First-principles data

compound, symmetry, system, theory, result
CaZn₇O₈, P3m1, "V_O⁰, Wyckoff 3d, x = 0.82, y = 0.18, z = 0.87, oxygen-rich growth conditions", DFT-r2SCAN, formation energy without structural relaxation 4.66 eV; net moment change 0.0 μ_B
WPd₁₂Zn₃, P4/mmm, -, DFT-r2SCAN, mean imaginary dielectric constant ε₂ due to interband transitions at wavelengths of 800 to 2500 nm 60